PuScS3 (Pnma) by r2SCAN meta-GGA -> hole effective mass along [100] 7.4 m₀, hole effective mass along [010] 7.8 m₀, c-axis hole effective mass 11 m₀
CaBa2Te3 (P-3m1) by r2SCAN+rVV10 -> hole effective mass in the ab plane 0.73 m₀, c-axis hole effective mass 0.51 m₀
RbHCl2 (R-3m) by r2SCAN+rVV10 -> hole effective mass in the ab plane 15 m₀, c-axis hole effective mass 1.2 m₀
K5ScO4 (Pmmn) by r2SCAN meta-GGA -> hole effective mass along [100] 5.5 m₀, c-axis hole effective mass 6.4 m₀, hole effective mass along [010] 13 m₀
RhCd2F8 (C2/m) by r2SCAN meta-GGA -> hole effective mass mh* at 11° from [001] 17 m₀, mh* (11° from a*) 40 m₀
OsAg2BaCl8 (P-1) by r2SCAN+rVV10 -> hole effective mass along a direction 7° from [10−1] 3.5 m₀, hole effective mass along a direction 14° from [1−11] 7.0 m₀, effective hole mass at 15 degrees from the direction perpendicular to the a–c plane 17 m₀
CH4LiN3 (P21/c) by r2SCAN+rVV10 -> hole effective mass along [010] 4.3 m₀, hole effective mass along [100] 5.9 m₀, hole effective mass perpendicular to the ab plane 28 m₀
GdOHS (P21/m) by r2SCAN meta-GGA -> hole effective mass along [100] 0.61 m₀, hole effective mass along [010] 0.91 m₀, hole effective mass perpendicular to the ab plane 12 m₀
CuC2N3 (Cmcm) by r2SCAN+rVV10 -> c-axis hole effective mass 0.53 m₀, hole effective mass along [100] 3.1 m₀, hole effective mass along [010] 14 m₀
Rb7O2Br3 (I4/mmm) by r2SCAN+rVV10 -> hole effective mass in the ab plane 1.0 m₀
Y3K9Si12O32F2 (P-1) by r2SCAN meta-GGA -> effective mass of holes at 3° to the a-axis 5.5 m₀, effective hole mass at 4 degrees from the direction perpendicular to the a–c plane 38 m₀
Mn4Mg3O7 (Immm) by r2SCAN+U -> hole effective mass along [010] 2.5 m₀, hole effective mass along [100] 4.2 m₀, c-axis hole effective mass 42 m₀
NpRbN2 (C2/m) by r2SCAN meta-GGA -> hole effective mass along [100] 2.1 m₀, hole effective mass along [010] 3.5 m₀
NH4NbO(C2O4)2·4H2O (P21/m) by r2SCAN+rVV10 -> hole effective mass along [010] 3.7 m₀, hole effective mass mh* at 14° from [001] 16 m₀
Nb2Li6O7 (P-1) by r2SCAN meta-GGA -> mh* (34° from a*) 0.41 m₀, hole effective mass at 28° from the b axis 7.0 m₀
La2BaF8 (P4/mmm) by r2SCAN meta-GGA -> hole effective mass in the ab plane 2.8 m₀